[r²SCAN] rhombohedral RbUO₂(NO₃)₃ (rubidium uranyl trinitrate) (R3̄c): heat capacity at 50 K and constant volume = 96 J/(mol K), heat capacity at 100 K and constant volume = 165 J/(mol K), heat capacity at 200 K and constant volume = 222 J/(mol K), heat capacity at 298 K and constant volume = 259 J/(mol K), heat capacity at 600 K and constant volume = 334 J/(mol K), heat capacity at 1000 K and constant volume = 370 J/(mol K)
[r²SCAN] trigonal Ba1 Mg1 O8 Si2 Sr2 (P3̄m1): heat capacity at 50 K and constant volume = 50 J/(mol K), heat capacity at 100 K and constant volume = 125 J/(mol K), heat capacity at 200 K and constant volume = 210 J/(mol K), heat capacity at 298 K and constant volume = 256 J/(mol K), heat capacity at 600 K and constant volume = 316 J/(mol K), heat capacity at 1000 K and constant volume = 336 J/(mol K)
[r²SCAN] LiTbSe2 (R-3m): heat capacity at 50 K and constant volume = 35.6 J/(mol K), heat capacity at 100 K and constant volume = 72.0 J/(mol K), heat capacity at 200 K and constant volume = 91.2 J/(mol K), heat capacity at 298 K and constant volume = 95.6 J/(mol K), heat capacity at 600 K and constant volume = 98.8 J/(mol K), heat capacity at 1000 K and constant volume = 99.6 J/(mol K)
[r2SCAN+rVV10] monoclinic As1 S1 Se1 (P2₁): heat capacity at 50 K and constant volume = 27.9 J/(mol K), heat capacity at 100 K and constant volume = 46.5 J/(mol K), heat capacity at 200 K and constant volume = 63.6 J/(mol K), heat capacity at 298 K and constant volume = 69.3 J/(mol K), heat capacity at 600 K and constant volume = 73.5 J/(mol K), heat capacity at 1000 K and constant volume = 74.4 J/(mol K)